Computed values

alpha-quartz GeO2 [No. 152], (Al_Ge–V_O) defect complex / HSE06 (remark: a lower state of Al_Ge–v_O(+2) may be missing) / binding energy of the complex (Al_Ge⁰ + V_O²⁺ → (Al_Ge–V_O)²⁺, positive = bound): 0.66 eV
HfO4Zr [No. 7], (Sc_Hf–Ta_Hf) defect complex, long-range-ordered alloy / HSE06 (remark: some electrons of Sc_Hf–Ta_Hf(-4) may be the host's own; some electrons of Ta_Hf(-3) may be the host's own) / binding energy of the complex (Sc_Hf⁻ + Ta_Hf³⁻ → (Sc_Hf–Ta_Hf)⁴⁻, positive = bound): -0.24 eV